Formula & Space group & Functional & Result \\
\hline
NbAt4 & C2/m & r2SCAN+rVV10 & average Bader volume of Nb 16.4 Å3; average Bader volume of At 44.5 Å3 \\
Li$_{3}$InU$_{3}$Se$_{8}$ & R$\bar{3}$m & DFT (r2SCAN) & average Bader volume of Li 4.1 Å3; average Bader volume of In 17.1 Å3; average Bader volume of U 21.8 Å3; average Bader volume of Se 35.6 Å3 \\
Sc$_{2}$Pt$_{4}$AlSi & Amm2 & DFT (r2SCAN) & average Bader volume of Sc 10.2 Å3; average Bader volume of Pt 23.0 Å3; average Bader volume of Al 5.6 Å3; average Bader volume of Si 10.8 Å3 \\
Nb$_{2}$FeRuSb$_{2}$ & Pm & DFT (r2SCAN) & average Bader volume of Nb 15.4 Å3; average Bader volume of Fe 14.4 Å3; average Bader volume of Ru 19.7 Å3; average Bader volume of Sb 22.9 Å3 \\
Zr$_{3}$Fe$_{5}$Co$_{3}$Al & R3m & DFT (r2SCAN) & average Bader volume of Zr 13.9 Å3; average Bader volume of Fe 14.2 Å3; average Bader volume of Co 14.4 Å3; average Bader volume of Al 12.5 Å3 \\
KLaS2 & R-3m & r2SCAN+rVV10 & average Bader volume of K 21.4 Å3; average Bader volume of La 21.5 Å3; average Bader volume of S 35.9 Å3 \\
Pb$_{2}$Cu(AsO$_{4}$)$_{2}$ & C2/m & r2SCAN+U & average Bader volume of Pb 22.2 Å3; average Bader volume of Cu 13.5 Å3; average Bader volume of As 7.8 Å3; average Bader volume of O 15.7 Å3 \\
In2GeS & I-42d & r2SCAN+rVV10 & average Bader volume of In 24.4 Å3; average Bader volume of Ge 30.0 Å3; average Bader volume of S 30.7 Å3 \\